DFT results

formula  symmetry  system  functional  direction-averaged lattice thermal conductivity κ_lat at 300 K from the HSE06 phonon BTE [W/m·K]  lowest directional lattice thermal conductivity at 300 K from the Boltzmann transport equation with HSE06 [W/m·K]  ratio of maximum to minimum directional lattice thermal conductivity at 300 K from the Boltzmann transport equation with HSE06  average phonon linewidth as a percentage of frequency at 300 K from a BTE calculation at the HSE06 level [%]  off-diagonal fraction κOD/κL at 300 K from phonon Boltzmann transport at the HSE06 level [%]
rhombohedral GaCdSbTe  R3m  temperature: 300  Boltzmann equation in the hybrid HSE06  8.01  6.73  1.28  1.00  0.00
rhombohedral SnCoFeTa2Sb  R3m  temperature: 300  Boltzmann equation in the hybrid HSE06  24.21  24.06  1.01  0.44  0.50